At the HSE06 level, InAsO4 (Cmcm) shows a calculated max. energy gap near EF of 3.519 eV and a calculated occupied-unoccupied gap of 3.519 eV. According to r2SCAN+U, gillespite II (BaFeSi₄O₁₀) (calculated at 300 K) has a median speed of heat-carrying phonons of 2.0 km s⁻¹.